With MACE-MPA-0 (machine-learned potential), we obtain for AuAlO2 (space group No. 33) a unit cell volume of 230.2 Å³ and a number of atoms in the cell of 16. With DFT-PBE, we obtain for Pb6C5Ge (space group No. 157) a unit cell volume of 253.3 Å³ and a number of atoms in the cell of 12. With DFT (LDA), we obtain for LiCa2PO (space group No. 123) a unit cell volume (Z = 1) of 81.63 Å³. Calculations on Na4Ta3SbO12 (space group P-1) with DFT-r2SCAN yield a unit cell volume of 232.1 Å³ and a number of atoms in the cell of 20. With r2SCAN+rVV10, we obtain for Cs2Ca3Br8 (space group No. 12) a unit cell volume (26 atoms) of 1042 Å³ and a volume per atom of 40.09 Å³. With PET-OMAD-S (machine-learned potential), we obtain for orthorhombic CaH2 a unit cell volume of 136.6 Å³ and a number of formula units Z of 4. Calculations on InSn (space group P4/mmm) with DFT-r2SCAN yield a unit cell volume (Z = 1) of 54.11 Å³. Calculations on RbLuMgTe3 (space group No. 11) with r2SCAN+rVV10 yield a unit cell volume of 429.5 Å³ and a number of formula units Z of 2. With r2SCAN+rVV10, we obtain for C13H10ClFO3S2 (space group No. 2) a unit cell volume of 647.4 Å³ and a number of atoms in the cell of 60. Calculations on RuRhAl2 (space group No. 123) with DFT-r2SCAN yield a unit cell volume of 52.84 Å³ and a number of formula units Z of 1. Calculations on TiAu2 (space group No. 139) with DFT-HSE06 yield a unit cell volume of 101.5 Å³ and a number of formula units Z of 2. Calculations on NiAuCuAl (space group No. 216) with EAM (force field) yield a unit cell volume of 224.6 Å³, a number of formula units Z of 4 and a volume per atom of 14.04 Å³. Calculations on ZrHfSe4 (space group P-4m2) with DFT-PBEsol yield a unit cell volume of 138.4 Å³ and a number of atoms in the cell of 6. Calculations on CuHf2As3 (space group No. 115) with DFT-r2SCAN yield a unit cell volume of 108.0 Å³ and a number of formula units Z of 1. With r2SCAN+rVV10, we obtain for KPb2BiTe (space group No. 160) a unit cell volume (hexagonal axes, Z = 3) of 552.0 Å³. With DFT-r2SCAN, we obtain for LuOs2B2 (space group No. 70) a unit cell volume of 568.0 Å³, a number of formula units Z of 8 and a volume per atom of 14.20 Å³.